r2SCAN meta-GGA gives the (111) surface of FeGa3 (P42/mnm) (ending in 2 Ga over Fe, from the bulk band edges) a conduction band minimum below the vacuum level of 4.09 eV.
r2SCAN meta-GGA gives a sheet of Sb4SSeTe4 (remark: doubtful) a conduction band minimum below the vacuum level of 4.09 eV.
HSE06 hybrid DFT gives the (110) surface of HgGeSb2 (I-42d) (4.5 Å film) a conduction band minimum below the vacuum level of 4.31 eV.
HSE06 hybrid DFT predicts that the (001) surface of AgZn2InTe4 (I-42m) (ending in half a plane of Zn over 2 Te, from the bulk band edges) has a conduction band minimum below the vacuum level of 3.78 eV.
r²SCAN+rVV10 gives the (2 0 -1) monoclinic ordered AgInTe0.5S1.5 surface (C2, No. 5) (outermost layer S, subsurface In, from the bulk band edges) a conduction band minimum below the vacuum level of 5.00 eV.
HSE06 hybrid DFT predicts that the (1 0 -1) triclinic C22H34Co2N2O20 surface (P-1, No. 2) (outermost layer H, subsurface CO and O, from the bulk band edges) has a conduction band minimum below the vacuum level of 2.60 eV.
r2SCAN meta-GGA gives the (1 1 0) orthorhombic BeHgS2 surface (Pna21, No. 33) (outermost layer HgS, subsurface HgS, from the bulk band edges) a conduction band minimum below the vacuum level of 4.05 eV.
r2SCAN meta-GGA gives the (1 0 1) orthorhombic ClHOPb surface (Pnma, No. 62) (outermost layer Cl, subsurface H, from the bulk band edges) a conduction band minimum below the vacuum level of 2.44 eV.
HSE06 hybrid DFT predicts that the (0 0 1) monoclinic Al2Ca2O7Si surface (P21, No. 4) (outermost layer O, subsurface CaSiO, from the bulk band edges) has a conduction band minimum below the vacuum level of 2.66 eV.
r2SCAN meta-GGA gives the (0 0 1) orthorhombic KO6Se2Y surface (Pnma, No. 62) (outermost layer 2 O, subsurface Se and Y, from the bulk band edges) a conduction band minimum below the vacuum level of 1.63 eV.
HSE06 hybrid DFT gives the (010) surface of Sr2N2Cl (C2/c) (8.1 Å film) a conduction band minimum below the vacuum level of 1.18 eV.
HSE06 hybrid DFT gives the (1 0 0) orthorhombic AgTeTl surface (Pnma, No. 62) (outermost layer Te, subsurface Ag, from the bulk band edges) a conduction band minimum below the vacuum level of 4.15 eV.
r²SCAN+rVV10 predicts that the (0001) surface of SrBi2O4 (R-3m) (ending in BiO over O, from the bulk band edges) has a conduction band minimum below the vacuum level of 2.11 eV.
r2SCAN meta-GGA gives the (1 0 1) tetragonal CuFSeSr surface (P4/nmm, No. 129) (outermost layer Se, subsurface CuF, from the bulk band edges) a conduction band minimum below the vacuum level of 2.54 eV.
r²SCAN+U gives the (0 1 0) monoclinic FeO7P2Rb surface (P21/c, No. 14) (outermost layer a half layer of O, subsurface O, O, O, FePO, P, Rb, O, O, O, O, Rb, P, FePO, O, O, O and 2 O, from the bulk band edges) a conduction band minimum below the vacuum level of 5.05 eV.
r2SCAN meta-GGA gives the (01-12) rhombohedral Bi2O12S3 surface (R-3, No. 148) (outermost layer O, subsurface O, O, O and 2 S, from the bulk band edges) a conduction band minimum below the vacuum level of 2.90 eV.
HSE06 hybrid DFT gives the (0 1 0) orthorhombic BaMn3O12P3 surface (Imma, No. 74) (outermost layer a half layer of O, subsurface a half layer of BaPO2, a half layer of O and MnO2, from the bulk band edges) a conduction band minimum below the vacuum level of 5.50 eV.
HSE06 hybrid DFT predicts that the (0 1 0) monoclinic MgTe3Zn2 surface (Cc, No. 9) (outermost layer MgZnTe2, subsurface ZnTe, from the bulk band edges) has a conduction band minimum below the vacuum level of 3.24 eV.
r²SCAN+rVV10 predicts that the (0001) rhombohedral AgLaSTe surface (R-3m, No. 166) (outermost layer Ag, subsurface Te, from the bulk band edges) has a conduction band minimum below the vacuum level of 3.55 eV.
r²SCAN+rVV10 gives the (1 0 -1) monoclinic ordered SnSe0.75S0.25 surface (Pm, No. 6) (outermost layer Sn, subsurface Se and S, from the bulk band edges) a conduction band minimum below the vacuum level of 4.13 eV.
HSE06 hybrid DFT gives the (1 1 0) monoclinic AgAlSeTe surface (Cc, No. 9) (outermost layer Te, subsurface Al, from the bulk band edges) a conduction band minimum below the vacuum level of 3.87 eV.
HSE06 hybrid DFT gives the (001) surface of calcium ferrite-type CaAl2O4 (Pnma) (ending in O over CaO, from the bulk band edges) a conduction band minimum below the vacuum level of 0.90 eV.
LAK gives the (1 0 0) monoclinic ordered GeS0.5Te0.5 surface (P21/m, No. 11) (film 5.8 angstroms in thickness) (remark: doubtful: the cell's symmetry or starting geometry may have kept it from a lower structure) a conduction band minimum below the vacuum level of 3.12 eV.
MS2 predicts that the (10-11) surface of MgCu2Se2 (R-3m) (10.0 Å film) has a conduction band minimum below the vacuum level of 4.31 eV.